Crystal & Space group & Theory & Result & experiment \\
\hline
monoclinic LuCrO$_{4}$Cl & C2/m & r²SCAN & energy above the hull (EAH) 0.0 meV/atom; energy of cohesion 5.42 eV atom⁻¹; volumetric mass density 5.05 g/cm3 & - \\
rhombohedral PbSeBr$_{6}$ & R$\bar{3}$ & r2SCAN+rVV10 & energy above the hull (EAH) 70 meV/atom; energy of cohesion 2.26 eV atom⁻¹; volumetric mass density 5.11 g/cm3; formation energy per atom including spin-orbit coupling -0.388 eV atom⁻¹ & - \\
monoclinic TlCuRuCl$_{6}$ & P2$_{1}$ & r2SCAN+rVV10 & energy above the hull (EAH) 47 meV/atom; energy of cohesion 3.22 eV atom⁻¹; volumetric mass density 4.36 g/cm3; formation energy per atom including spin-orbit coupling -0.866 eV atom⁻¹ & - \\
GeSbCl & P2/m & r2SCAN+rVV10 & energy above the hull (EAH) 64 meV/atom; energy of cohesion 3.15 eV atom⁻¹; volumetric mass density 4.24 g/cm3; formation energy per atom including spin-orbit coupling -0.423 eV atom⁻¹ & - \\
RaNp(PO4)2 & C2/c & r²SCAN & energy above the hull (EAH) 0.0 meV/atom; energy of cohesion 6.00 eV atom⁻¹; volumetric mass density 6.67 g/cm3; formation energy per atom including spin-orbit coupling -3.058 eV atom⁻¹ & - \\
ZnAl2SeS3 & P1 & r²SCAN & energy above the hull (EAH) 8 meV/atom; energy of cohesion 4.01 eV atom⁻¹; volumetric mass density 3.22 g/cm3 & - \\
orthorhombic AgNbO(SeO$_{3}$)$_{2}$ & Cmcm & r2SCAN+rVV10 & energy above the hull (EAH) 0.0 meV/atom; energy of cohesion 4.64 eV atom⁻¹; volumetric mass density 5.18 g/cm3 & - \\
KNa2YBr6 & R3 & r2SCAN+rVV10 & energy above the hull (EAH) 26 meV/atom; energy of cohesion 3.61 eV atom⁻¹; volumetric mass density 3.37 g/cm3 & - \\
monoclinic CuMn$_{3}$Cl$_{8}$ & C2/m & r2SCAN+U+rVV10 & energy above the hull (EAH) 22 meV/atom; volumetric mass density 3.19 g/cm3 & - \\
orthorhombic Rb$_{3}$MoO$_{4}$ & Pmn2$_{1}$ & r2SCAN+U+rVV10 & energy above the hull (EAH) 21 meV/atom; volumetric mass density 4.11 g/cm3 & - \\
orthorhombic La$_{5}$CuTi$_{2}$O$_{7}$S$_{5}$ & Pnma & r²SCAN & energy above the hull (EAH) 0.0 meV/atom; energy of cohesion 6.37 eV atom⁻¹; volumetric mass density 5.33 g/cm3 & - \\
monoclinic Rb$_{2}$Hg$_{2}$Te$_{2}$Se & C2/m & r2SCAN+rVV10 & energy above the hull (EAH) 41 meV/atom; energy of cohesion 2.26 eV atom⁻¹; volumetric mass density 5.95 g/cm3; formation energy per atom including spin-orbit coupling -0.710 eV atom⁻¹ & - \\
monoclinic PbLa$_{2}$Cl$_{8}$ & C2/m & r2SCAN+rVV10 & energy above the hull (EAH) 39 meV/atom; energy of cohesion 4.45 eV atom⁻¹; volumetric mass density 4.60 g/cm3; formation energy per atom including spin-orbit coupling -2.418 eV atom⁻¹ & - \\
HgAu2S2 & C2/m & r2SCAN+rVV10 & energy above the hull (EAH) 0.0 meV/atom; energy of cohesion 3.04 eV atom⁻¹; volumetric mass density 9.16 g/cm3; formation energy per atom including spin-orbit coupling -0.129 eV atom⁻¹ & - \\
C10H10K2O8S2 & P21/c & r2SCAN+rVV10 & energy above the hull (EAH) 150 meV/atom; energy of cohesion 4.83 eV atom⁻¹; volumetric mass density 1.89 g/cm3 & - \\
monoclinic C$_{11}$H$_{6}$O$_{3}$ & C2/c & r2SCAN+rVV10 & energy above the hull (EAH) 274 meV/atom; energy of cohesion 5.57 eV atom⁻¹; volumetric mass density 1.55 g/cm3 & - \\
monoclinic Na$_{2}$PdH$_{2}$F$_{8}$ & C2/m & r²SCAN & energy above the hull (EAH) 0.0 meV/atom; energy of cohesion 3.46 eV atom⁻¹; volumetric mass density 3.48 g/cm3 & - \\
monoclinic LiY$_{2}$NbO$_{6}$ & P2$_{1}$/c & r²SCAN & energy above the hull (EAH) 37 meV/atom; energy of cohesion 6.67 eV atom⁻¹; volumetric mass density 5.25 g/cm3 & - \\
monoclinic Cu$_{2}$MgSiSeS$_{3}$ & Cm & r²SCAN & energy above the hull (EAH) 15 meV/atom; energy of cohesion 3.99 eV atom⁻¹; volumetric mass density 3.80 g/cm3 & - \\
monoclinic Mn$_{2}$CrO$_{4}$ & C2/c & r2SCAN+U & energy above the hull (EAH) 7 meV/atom; volumetric mass density 4.88 g/cm3 & - \\
triclinic Mn$_{3}$(PO$_{4}$)$_{2}$ (trimanganese bis(orthophosphate)) & P$\bar{1}$ & r2SCAN+U & energy above the hull (EAH) 17 meV/atom; volumetric mass density 3.74 g/cm3 & Mn3(PO4)2 (phase not stated): density = 3.798 g/cm³ (X-ray cell) \\
rhombohedral Ag$_{3}$AsO$_{4}$ (trisilver arsenate) & R3c & r²SCAN & energy above the hull (EAH) 7 meV/atom; energy of cohesion 3.60 eV atom⁻¹; volumetric mass density 6.63 g/cm3 & Ag3AsO4 (P-43n): density = 6.657 g/cm³ \\
hexagonal K3Bi & P63/mmc & r2SCAN+rVV10 & energy above the hull (EAH) 0.0 meV/atom; energy of cohesion 1.84 eV atom⁻¹; volumetric mass density 3.07 g/cm3; formation energy per atom including spin-orbit coupling -0.499 eV atom⁻¹ & density = 2.98 g/cm³ (hexagonal, calculated density), formation enthalpy = -0.5869 eV/atom \\
monoclinic KTa(AsO$_{4}$)$_{2}$ & C2/m & r²SCAN & energy above the hull (EAH) 2 meV/atom; energy of cohesion 5.10 eV atom⁻¹; volumetric mass density 4.34 g/cm3; formation energy per atom including spin-orbit coupling -1.991 eV atom⁻¹ & - \\
monoclinic Ce(OH)$_{2}$Cl & P2$_{1}$/m & r2SCAN+U & energy above the hull (EAH) 0.0 meV/atom; volumetric mass density 4.43 g/cm3 & - \\
orthorhombic SrNp(PO$_{4}$)$_{2}$ & Cmce & r²SCAN & energy above the hull (EAH) 0.0 meV/atom; energy of cohesion 6.03 eV atom⁻¹; volumetric mass density 5.45 g/cm3; formation energy per atom including spin-orbit coupling -3.063 eV atom⁻¹ & - \\
orthorhombic Mg$_{2}$GaO$_{2}$(BO$_{3}$) & Pbam & r²SCAN & energy above the hull (EAH) 0.0 meV/atom; energy of cohesion 5.66 eV atom⁻¹; volumetric mass density 4.14 g/cm3 & - \\
C9H7N3O & C2/c & r2SCAN+rVV10 & energy above the hull (EAH) 250 meV/atom; energy of cohesion 5.20 eV atom⁻¹; volumetric mass density 1.52 g/cm3 & - \\
monoclinic Hg$_{2}$TcCl$_{8}$ & C2/m & r2SCAN+rVV10 & energy above the hull (EAH) 29 meV/atom; energy of cohesion 2.60 eV atom⁻¹; volumetric mass density 4.49 g/cm3; formation energy per atom including spin-orbit coupling -0.898 eV atom⁻¹ & - \\
monoclinic SrFe$_{3}$O(PO$_{4}$)$_{3}$ & P2$_{1}$/m & r2SCAN+U & energy above the hull (EAH) 0.0 meV/atom; volumetric mass density 3.74 g/cm3 & - \\
monoclinic Cu$_2$CeBa$_2$S$_5$ & No. 12 & r²SCAN & energy above the hull (EAH) 0.0 meV/atom; energy of cohesion 4.83 eV atom⁻¹; volumetric mass density 4.95 g/cm3 & - \\
Hg3HfS2Cl6 & P21/c & r2SCAN+rVV10 & energy above the hull (EAH) 0.0 meV/atom; energy of cohesion 3.18 eV atom⁻¹; volumetric mass density 5.68 g/cm3; formation energy per atom including spin-orbit coupling -1.266 eV atom⁻¹ & - \\